Calculated properties

According to PBE+U, EuLa3Pt2Al14 in Imm2 has a conventional cell volume (Z = 2) of 838.0 Å³.
According to PET-OMat-S (machine-learned potential), InGa₃Sb₄ in Cm has a conventional cell volume of 505.7 Å³ and a number of formula units Z of 2.
According to MACE-MPA-0 (machine-learned potential), CdZn₃S₃Te in P3m1 has a conventional cell volume of 192.1 Å³ and a number of formula units Z of 1.
According to r2SCAN, NbMo4 in C2/m has a conventional cell volume (10 atoms) of 160.5 Å³.
According to LDA, SnO in Cmc21 (remark: doubtful: it relaxed to a cell whose proportions differ from the given one's by over 8%) has a conventional cell volume (16 atoms) of 259.4 Å³.
According to PBEsol, ZnC₄H₄O₄ in C2 has a conventional cell volume of 278.9 Å³ and a number of formula units Z of 2.
At the r2SCAN level, MoPt₂Ni in P4/mmm shows a conventional cell volume of 57.12 Å³, a number of formula units Z of 1 and a volume per atom of 14.28 Å³.
At the EAM (force field) level, Zr₂Pd₂Au in Cmcm shows a conventional cell volume of 384.7 Å³ and a number of formula units Z of 4.
At the SevenNet-0 (machine-learned potential) level, BeCu₂SiSe₄ in Amm2 shows a conventional cell volume (Z = 2) of 321.5 Å³.
According to r2SCAN+D3(BJ), HfMoCN in Pmn21 has a conventional cell volume (8 atoms) of 90.81 Å³.
According to r2SCAN+D3(BJ), InSCl in R3m has a conventional cell volume (hexagonal axes, 9 atoms) of 247.8 Å³.
According to r2SCAN+rVV10, Na₂LiAgI₄ in Pmn2₁ has a conventional cell volume of 606.1 Å³, a number of atoms in the cell of 16 and a volume per atom of 37.88 Å³.